Calculated properties

At the r2SCAN+rVV10 level, CaLa2ZrAs4 in P2/m, no. 10 shows a Bader volume averaged over Ca sites of 13.5 Å3, a Bader volume averaged over La sites of 22.4 Å3, a Bader volume averaged over Zr sites of 15.5 Å3 and a Bader volume averaged over As sites of 33.3 Å3.
At the r2SCAN+rVV10 level, C14H10N2O6V in P-1, no. 2 shows a Bader volume averaged over N sites of 12.7 Å3, a Bader volume averaged over H sites of 5.4 Å3, a Bader volume averaged over V sites of 7.6 Å3, a Bader volume averaged over C sites of 9.6 Å3 and a Bader volume averaged over O sites of 16.8 Å3.